Simulation summary

ScSCl (P3m1) was studied in rev-vdW-DF2, where its E_form equals -2.11 eV per atom.
Within DFT-LDA, Li2Ti2O5 (P2/m) is found to have an E_form of -3.07 eV per atom.